We ran r2SCAN+rVV10 on ZrSe2 (zirconium diselenide) (P-6m2) and found that its Bader volume averaged over Zr sites is 13.6 Å³ and its Bader volume averaged over Se sites is 32.0 Å³. When MoMn2Ni9 (P4/mmm) is calculated with r2SCAN meta-GGA, the Bader volume averaged over Mo sites is 12.8 Å³, the Bader volume averaged over Mn sites is 10.2 Å³ and the Bader volume averaged over Ni sites is 11.5 Å³. When Zr2Ni2Sn (P4_2/mnm) is calculated with r2SCAN meta-GGA, the Bader volume averaged over Zr sites is 14.2 Å³, the Bader volume averaged over Ni sites is 16.6 Å³ and the Bader volume averaged over Sn sites is 23.6 Å³. We ran r2SCAN meta-GGA on Sr2NiSn3 (Fmmm) and found that its Bader volume averaged over Sr sites is 21.3 Å³, its Bader volume averaged over Ni sites is 23.3 Å³ and its Bader volume averaged over Sn sites is 36.6 Å³.